| Crystal | Symmetry | Method | Result |
|---|---|---|---|
| RbZnInBr6 | P312 | GGA-PBEsol | volume of the unit cell 308.8 Å³; number of formula units Z 1 |
| V2Ru3 | I4/mmm | r2SCAN meta-GGA | unit cell volume 135.8 Å³; number of formula units Z 2; volume per atom 13.58 Å³ |
| SnGe4Si | P3m1 | MACE-MPA-0 (machine-learned potential) | unit cell volume (6 atoms) 147.9 Å³ |
| IrAgPtNiAl4 | Pmmm | GGA-PBEsol | unit cell volume 110.9 Å³; number of formula units Z 1 |
| hcp Sc | P63/mmc | GGA-PBEsol | cell volume 47.28 Å³; number of atoms in the cell 2 |
| Zn2SeTe | I-42d | SG4 | cell volume V (16 atoms) 400.0 Å³ |
| RuAlO3 | Pm-3m, No. 221 | BEEF-vdW | cell volume 59.44 Å³; number of atoms in the cell 5 |
| Mg3Cd2S2Te3 | Cm | PET-OMAD-S+D3(BJ) (machine-learned potential) | unit cell volume 560.6 Å³; number of atoms in the cell 20 |
| Co2MoVP4 | P-6m2 | DFT-LDA | conventional cell volume 98.96 Å³; number of atoms in the cell 8 |
| Pd6NiAg3Se8 | P1, No. 1 | r2SCAN meta-GGA | volume of the unit cell (18 atoms) 340.7 Å³ |
| Na2Sr3NdCuZn4Si5 | R3m | r²SCAN+rVV10 | unit cell volume (hexagonal axes) 1065 Å³; number of atoms in the cell 48; volume per atom 22.19 Å³ |
| Bi2Se3 | P21/m, No. 11 | r²SCAN+SOC | unit cell volume 320.1 Å³; number of formula units Z 2; volume per atom 32.01 Å³ |
| Ga2In3Al5As10 | Pm, No. 6 | GGA-PBEsol | cell volume V 487.4 Å³; number of atoms in the cell 20 |
| SiTeS | P21/c, No. 14 | r²SCAN+rVV10 | unit cell volume (Z = 4) 349.6 Å³; volume per atom 29.13 Å³ |
| GaInS2 | Pmn21, No. 31 | DFT-LDA | volume of the conventional unit cell 163.6 Å³; number of formula units Z 2 |
| VNi2S4 | Imma, No. 74 | r2SCAN meta-GGA | cell volume (Z = 4) 446.3 Å³ |